formula & symmetry & case & method & remark & result \\
\hline
Pb4Zr3TiO12 & P1 & Gd on Pb's site, site 1a at 0 0 0 & r²SCAN with HSE06 band edges & further charges may be stable & zero-phonon line for hole capture in charge state 0 3.21 eV; relaxation energy for hole capture in charge state 0 0.83 eV; average phonon energy for hole capture in charge state 0 71 meV; lower bound on the Huang–Rhys factor S for hole capture in charge state 0 11.6; classical barrier ΔE$_b$ for non-radiative hole capture in the 0 charge state 1.71 eV; PL band maximum ħω_max for radiative capture of a VBM hole in charge state 0 2.38 eV \\
orthorhombic In$_4$RhYb & Pmma & - & DFT-r2SCAN & - & bulk modulus 73 GPa \\
VAu2 & Immm & - & DFT-r2SCAN & - & DOS at the Fermi level (SOC included) 0.44 per eV per atom \\
monoclinic MnSe$_2$O$_5$ & C2/c & (11$\bar{1}$) surface, O termination above Se & r²SCAN+U & - & m$_{loc}$ of the uppermost Mn sites 4.16 μ_B \\
RhAs2 & P21/c & As vacancy, site 4e at 0.34 0.63 0.13, in the growth that favours it most & r²SCAN with HSE06 band edges & - & formation energy at the VBM for charge state 0 2.44 eV; formation energy at the VBM for charge state -1 2.89 eV; formation energy at the VBM for charge state -2 3.68 eV \\
monoclinic In$_{13}$Pd$_6$Yb$_2$ & C2/m & - & DFT-r2SCAN & - & heat of formation -0.56 eV/atom \\
Lu3Os4Si13 & Pm-3n & 189Os Mössbauer spectrum & DFT-r2SCAN & - & Os IS (vs. 189Ir source) -0.37 mm/s \\
rock-salt MnN & Fm-3m & - & DFT-r2SCAN & - & calculated band gap E$_g$ 0.00 eV \\
orthorhombic Rh$_5$Ca$_2$Ge$_4$ & Fmmm & - & DFT-r2SCAN & - & ħω_p 3.88 eV; root mean square (RMS) electron velocity on the Fermi surface 4.81 ×10⁵ m/s; figure of merit ρ$_{0λ}$ 17.6 ×10⁻¹⁶ Ω m²; minimum plasma frequency 2.00 eV; highest plasma frequency ω$_p$ in any direction 5.77 eV; product of bulk resistivity and mean free path (ρ$_{0λ}$) along the optimal axis 8.77 ×10⁻¹⁶ Ω m² \\
a-Si$_{0.73}$Ca$_{0.27}$O$_{1.73}$ & - & - & r²SCAN+rVV10 & a learned potential made the glass & mean Born effective charge of calcium 2.35 e; mean Born effective charge of oxygen -1.70 e; mean Born effective charge of silicon 3.16 e \\
tetragonal AlGaMnSe$_4$ & I$\bar{4}$ & at 600 K & r²SCAN+rVV10 & - & lattice thermal conductivity along the a axis 2.6 W/mK; lattice thermal conductivity κ$_l$ in the b direction 2.6 W/mK; phonon thermal conductivity parallel to c 3.5 W/mK \\
monoclinic Nb$_{13}$CuO$_{33}$ & C2/m & N at the O position, site 4i at 0.18 0 0.11, in the growth that favours it most & r²SCAN with HSE06 band edges & further charges may be stable; By its imaginary polar vibration the perfect crystal would distort at 0 K, and these numbers are for the undistorted form & midgap formation energy 3.49 eV \\
monoclinic Sn$_2$Mg$_2$GeO$_8$ & C2 & - & rigid-ion Morse (force field) & - & Voigt–Reuss–Hill shear modulus 36.04 GPa; VRH-averaged elastic modulus E 98.99 GPa; frequency of the highest optical mode at Γ in the computed cell 813.5 cm^-1; mixing enthalpy with respect to C2/m Mg$_2$Ge$_3$O$_8$ and C2/m Mg$_2$Sn$_3$O$_8$ 19.16 meV/atom; ν$_H$ 0.373; longitudinal acoustic velocity (polycrystalline average) 5.829 km s⁻¹ \\
perovskite GaYO$_3$ & Pnma & Cl at the O position, site 8d at 0.2 0.55 0.7 & r²SCAN with HSE06 band edges & further charges may be stable & number of unpaired electrons (q = +1) 0.00; number of unpaired electrons (q = 0) 1 \\
barium bromapatite (Ba$_5$P$_3$O$_{12}$Br) & - & - & DFT-r2SCAN & - & Ba c-axis RMS displacement at 298 K 0.086 Å; rms displacement of Ba perpendicular to c at 298 K 0.099 Å; P c-axis RMS displacement at 298 K 0.081 Å; rms displacement of P perpendicular to c at 298 K 0.083 Å; O c-axis RMS displacement at 298 K 0.113 Å; rms displacement of O perpendicular to c at 298 K 0.121 Å \\
ZnScGaO4 & Imma & - & DFT-r2SCAN & - & Pugh's ratio B/G 2.26; longitudinal elastic wave velocity (v$_l$) 7.33 km s⁻¹; shear-wave speed c$_s$ 3.87 km s⁻¹; average elastic wave velocity v$_m$ 4.32 km s⁻¹; Debye temperature (Θ$_D$) 577 K; glass limit of κ$_{lat}$ 1.7 W/mK \\
rhombohedral HfY$_3$Li$_3$S$_8$ & R$\bar{3}$m & - & r²SCAN + spin-orbit coupling & - & SOC-induced valence-band spin splitting 0.00 meV; spin-splitting parameter α of the valence band 0.00 eV Å; spin splitting Δ$_{CB}$ 0.00 meV; conduction-band spin-splitting constant α 0.00 eV Å \\
monoclinic Sr$_3$B$_6$O$_{11}$F$_2$ & P2$_1$ & H interstitial defect & r²SCAN with HSE06 band edges & - & ε(1+/1-) − E$_v$ 3.77 eV; E$_c$ − ε(1+/1-) 3.47 eV \\
orthorhombic FeLi$_5$Br$_8$ & Cmmm & - & r²SCAN+U & - & Θ$_{CW}$ -16 K \\
orthorhombic CrB(010) deposited on cubic TiN(100) & - & - & r²SCAN+rVV10 & - & W$_{sep}$ 5.64 J/m^2; shortest film–substrate distance 1.95 Å; contact potential difference Φ(CrB) − Φ(TiN) 1.25 eV \\
orthorhombic GaFe$_2$Y$_2$Ge$_2$Si & Amm2 & - & DFT-r2SCAN & - & net spin moment 0.64 μB per atom \\
monoclinic HfPbSiO$_5$ & C2/c & +1.5% biaxial strain in the (100) plane & DFT-PBEsol & - & directional harmonic mean hole mass ⟨1/m$_h$*⟩⁻¹ 1.410 m₀; E$_{strain}$ 5.169 meV/atom; average in-plane stress (tensile positive) 4.268 GPa \\
monoclinic Tl$_2$RbCs$_3$I$_6$ & C2/m & - & r²SCAN+rVV10 & - & Cs 5p electron count per atom (filled states) 6.0; centroid of the occupied Cs 5p PDOS (E$_{VBM}$ = 0) -7.36 eV; Rb 4p electron count per atom (filled states) 6.0; centroid of the occupied Rb 4p PDOS (E$_{VBM}$ = 0) -9.74 eV; Tl 6s electron count per atom (filled states) 2.0; centroid of the occupied Tl 6s PDOS (E$_{VBM}$ = 0) -3.60 eV \\
tetragonal MgC$_2$ & P4$_2$/mnm & - & DFT-HSE06 & - & calculated band gap E$_g$ 3.69 eV \\